compound; symmetry; theory; result
MoRu; R-3m; PET-OMat-S (machine-learned potential); "unit cell volume (hexagonal axes) 88.63 Å³; number of atoms in the cell 6"
Hf4SiC2P; P-6m2; PBEsol; "unit cell volume 119.9 Å³; number of formula units Z 1; volume per atom 14.98 Å³"
AgTaO3; No. 148; PBEsol; "unit cell volume (hexagonal axes) 400.2 Å³; number of formula units Z 6"
AgBS2; No. 15; LDA; unit cell volume (Z = 4) 285.5 Å³
BaAgNaSe2; No. 67; PBEsol; "unit cell volume (20 atoms) 517.3 Å³; volume per atom 25.86 Å³"
Mo2Ru3Ag3; No. 38; MACE-MPA-0 (machine-learned potential); unit cell volume (Z = 2) 250.8 Å³
Ti12In3Sn; No. 47; r2SCAN; unit cell volume (16 atoms) 294.1 Å³
wurtzite InN; No. 186; PET-OMAD-S (machine-learned potential); unit cell volume (Z = 2) 62.12 Å³
NiS2; No. 62; PET-OMat-S (machine-learned potential); "unit cell volume 185.4 Å³; number of formula units Z 4; volume per atom 15.45 Å³"
SnZnSeTe; R3m; PBEsol; unit cell volume (hexagonal axes, Z = 3) 292.0 Å³
Cs2CaMnBr6; P-3m1; HSE06; "unit cell volume 372.6 Å³; number of formula units Z 1"
Hf5RhIr4; No. 123; PBEsol; "unit cell volume 169.0 Å³; number of atoms in the cell 10"
Cs2Sn2Se5; No. 121; r²SCAN+rVV10; "unit cell volume 1404 Å³; number of formula units Z 4; volume per atom 39.00 Å³"
InGaN2; P-4m2; PET-MAD-S 1.6 (machine-learned potential); unit cell volume (4 atoms) 53.45 Å³
NiV(PO4)2; No. 11; r²SCAN+U; unit cell volume (Z = 2) 267.1 Å³
NaLaHf2O6; No. 123; SevenNet-l3i5 (machine-learned potential); unit cell volume (Z = 1) 138.3 Å³
B5AlSb3As3; No. 156; PBEsol; "unit cell volume 203.2 Å³; number of formula units Z 1; volume per atom 16.94 Å³"
NbVAl6; No. 123; r2SCAN; "unit cell volume 120.9 Å³; number of formula units Z 1"
BiSbAlS4Br; Cm; LDA; "unit cell volume (Z = 2) 355.3 Å³; volume per atom 22.21 Å³"
Bi2O2Se; No. 139; r²SCAN+D4; "unit cell volume 183.6 Å³; number of atoms in the cell 10; volume per atom 18.36 Å³"
TiO2; No. 160; r²SCAN+D3(BJ); "unit cell volume (hexagonal axes) 101.4 Å³; number of atoms in the cell 9"
Ge4STe3; R3m; SevenNet-0 (machine-learned potential); "unit cell volume (hexagonal axes) 667.6 Å³; number of formula units Z 3"
In3Al8SbP12; No. 1; r2SCAN; unit cell volume (Z = 1) 533.5 Å³
LaYTa2O8; No. 5; MACE-MPA-0 (machine-learned potential); "unit cell volume 320.3 Å³; number of formula units Z 2; volume per atom 13.35 Å³"